Calculated properties

At the r2SCAN level, CaAl2O4 (P63) shows a calculated band-gap energy of 4.97 eV. At the r2SCAN level, TiCuAl (Cmcm) shows a logarithmic derivative of the magnetic moment with respect to volume of 4.42 and a bulk modulus (K) of 135 GPa. At the r2SCAN+U level, NiMgSiO4 olivine (at 300 K) shows a κ_lat (a axis) of 7.8 W/m-K, a κL along b of 11 W/m-K and a κL,c of 12 W/m-K. At the r2SCAN level, the 119Sn Mössbauer spectrum of Nb4GaSnC2 (P-6m2) shows a Sn isomer shift δ (vs. CaSnO3 or SnO2) of 1.94 mm/s, a tin quadrupole splitting Δ of 2.11 mm/s, an EFG Vzz (Sn) of -25.4 ×10²¹ V/m² and a quadrupole asymmetry parameter for tin of 0.00. According to TASK, HgZnMg4As4 (#156) has an optical transition energy (median) of 4.575 eV. According to PBEsol, RhNiY2 (#59) (2 + 2 superlattice) has an elastic Debye temperature θD of 260.8 K. According to rVV10, Na2Ga2S3Se (P3m1) (at 3 GPa) has a cell volume per atom of 23.0 Å^3/atom. At the r2SCAN level, the InPt5P(111) surface (#123) shows a WF of 5.05 eV. According to r2SCAN, a random alloy of GdAl0.875Sc0.125O3 (Pnma) has a ΔEf of -3.59 eV per atom. At the r2SCAN+rVV10 level, PaSr2Tl3S6 (#12) shows an E_hull of 0.0 meV/atom, a cohesive energy per atom of 4.59 eV per atom, a ρ of 5.98 g/cc and a DFT+SOC formation energy of -1.539 eV per atom. At the r2SCAN+rVV10 level, MgSiAs2 (110) covered by HgCdO2 (100) shows a work of separation (WoS) of 1.31 J/m², a shortest nearest-neighbor distance across the interface of 1.61 angstrom and an interface dipole potential step ΔV of -0.26 eV. According to PBEsol, Cu2Mg2Ca3As4 (#164) has a minimum optical phonon frequency ω_min at the Γ point (imaginary modes negative) of 62.28 cm^-1. According to r2SCAN, a dilute Pb solute in Hf5CN4 (R-3m) has a ΔH_sol(Pb) of 4.82 eV, an enthalpy of solution of Pb at saturation of 4.82 eV and a relaxation volume of the Pb solute of 10.8 Å^3. At the r2SCAN level, Pt5Sb2 (C2/c) shows an EFG Vzz (Sb) of -7.62 ×10²¹ V/m², a quadrupole asymmetry parameter for antimony of 0.26, a Sb quadrupolar coupling constant CQ (absolute value) of 100 MHz and a highest nuclear quadrupole resonance frequency of antimony of 29.6 MHz. According to r2SCAN+U shifted to the HSE06 gap, CsCoSe2O8 (#2) has a refractive index at 589 nm at 31° to the c axis of 1.85, a n(589 nm) at 38° from the b axis of 1.87 and a refractive index at 589 nm in a direction 21° from the a axis of 1.94. At the r2SCAN+D3(BJ) level, SiO2 (silicon(IV) oxide) (#20) shows an εs of 3.9. Experiment gives SiO2 (phase not stated) a static permittivity of 3.9. According to PET-OMAD-S (machine-learned potential), Mg2K2Si2O7 (#162) has a minimum optical phonon frequency ω_min at the Γ point (imaginary modes negative) of 129.8 cm^-1, an orientation-averaged phonon thermal conductivity at 300 K of 6.421 W/m-K, a κph(300 K) perpendicular to the c axis of 5.474 W/m-K, a c-axis lattice thermal conductivity at 300 K of 8.315 W/m-K and a κl,avg (300 K, no isotope scattering) of 6.509 W/m-K. According to r2SCAN, MgNbFe4 (F-43m) has a ΔEf of 0.02 eV per atom. At the r2SCAN level, ZnCdHgF6 (#163) shows a first-neighbor distance r(Zn–F) of 2.03 angstrom, a first-neighbor distance r(Cd–F) of 2.25 angstrom and a first-neighbor distance r(Hg–F) of 2.31 angstrom. At the PBEsol level, LiAu3 (#123) shows a ΔEf of -0.25 eV per atom. At the r2SCAN level, Ca6PN2 (C2/m) shows a magnetization M of 0.11 Bohr magnetons per atom. According to r2SCAN, CaSr3N2Cl2 (#8) has a first-neighbor distance r(Ca–N) of 2.46 angstrom, a first-neighbor distance r(Sr–N) of 2.57 angstrom and a first-neighbor distance r(Sr–Cl) of 3.04 angstrom. According to HSE06, Se on the Si site in Cu2SiSe3 (#9) (remark: further charges may be stable) has a (0/-) CTL above the VBM of 0.54 eV, a (0/-) CTL below the CBM of 0.86 eV, a (-/2-) CTL above the VBM of 1.20 eV and a (-/2-) CTL below the CBM of 0.19 eV. According to r2SCAN+rVV10, the beta-antimony(III) bromide(101) surface has a surface ionization potential (IP) of 7.13 eV.